Simulation summary

SnIrMgCa [Cmc21], Ir-193 Mossbauer data
functional: r²SCAN
Ir isomer shift relative to Ir metal: 0.52 mm/s

Pd2IrY8 [C2/m], Ir-193 Mossbauer data
functional: r²SCAN
Ir isomer shift relative to Ir metal: 2.18 mm/s

La2Ir2Cu [Immm], 193Ir Mössbauer spectrum
functional: r²SCAN
Ir isomer shift relative to Ir metal: 1.66 mm/s

IrIn6Cl10 [P-1], Ir-193 Mossbauer data
functional: r²SCAN+rVV10
Ir isomer shift relative to Ir metal: -0.32 mm/s

IrSnAs [P21/c], 193Ir Mössbauer spectrum
functional: r²SCAN
Ir isomer shift relative to Ir metal: -0.10 mm/s

SrRhIrSn2 [P4/nmm], 193Ir Mössbauer spectrum
functional: r²SCAN
Ir isomer shift relative to Ir metal: -0.77 mm/s

Sn2CuIr [P-3m1], Ir-193 Mossbauer data
functional: r²SCAN
Ir isomer shift relative to Ir metal: 0.19 mm/s

Ta2NbIr [P42/mmc], 193Ir Mössbauer spectrum
functional: r²SCAN
Ir isomer shift relative to Ir metal: 1.47 mm/s

IrFeRbAs2 [I-4m2], Ir-193 Mossbauer data
functional: r²SCAN
Ir isomer shift relative to Ir metal: -0.20 mm/s

Ga12IrSc4 [Im-3m], Ir-193 Mossbauer data
functional: r²SCAN
Ir isomer shift relative to Ir metal: -0.25 mm/s
ΔE_Q(Ir): 0.00 mm/s

IrFe4Nb [F-43m], Ir-193 Mossbauer data
functional: r²SCAN
Ir isomer shift relative to Ir metal: 0.32 mm/s
ΔE_Q(Ir): 0.00 mm/s

IrRh4 [I4/m], Ir-193 Mossbauer data
functional: r²SCAN
Ir isomer shift relative to Ir metal: 0.71 mm/s

IrSmGe2 [Immm], Ir-193 Mossbauer data
functional: r²SCAN
Ir isomer shift relative to Ir metal: 0.13 mm/s

Mn2Rh3Ir2 [C2/m], 193Ir Mössbauer spectrum
functional: r²SCAN
Ir isomer shift relative to Ir metal: 0.66 mm/s

IrMgLaO6 [P312], Ir-193 Mossbauer data
functional: r²SCAN
Ir isomer shift relative to Ir metal: 1.65 mm/s

Ir2RuSr6O12 [C2/m], Ir-193 Mossbauer data
functional: r²SCAN
Ir isomer shift relative to Ir metal: -1.23 mm/s